Calculated properties

| Compound | Space group | Functional | Result |
|---|---|---|---|
| Na3SrAu | Pmmn | r2SCAN+rVV10 | unit cell volume 685.2 Å³; number of formula units Z 4 |
| LiCuCl2 | P4/mmm | PBEsol | volume of the conventional unit cell 63.42 Å³; number of atoms in the cell 4 |